[DFT (r2SCAN)] orthorhombic ScPt2Si (space group Cmcm, no. 63): unit cell volume (Z = 4) = 253.9 Å³
[DFT (r2SCAN)] full-Heusler Co2VSi: unit cell volume (16 atoms) = 178.5 Å³
[DFT (r2SCAN)] monoclinic V3Co2Ir (space group C2/m, no. 12): unit cell volume (12 atoms) = 146.6 Å³
[vdW-DF3-opt2] Bi2GeTe4 (space group R-3m): unit cell volume (hexagonal axes) = 678.9 Å³, number of formula units Z = 3
[DFT (LDA)] As (space group Pm-3m): unit cell volume = 19.13 Å³, number of atoms in the cell = 1
[DFT (r2SCAN)] AlHfVO6 (space group C2): unit cell volume (144 atoms) = 1642 Å³
[DFT (r2SCAN)] cubic Cs2Sr2(CO3)3 (space group I2_13, no. 199): unit cell volume (Z = 4) = 1018 Å³
[DFT-PBEsol] AgNi2Cu3 (space group P6/mmm): unit cell volume (6 atoms) = 76.19 Å³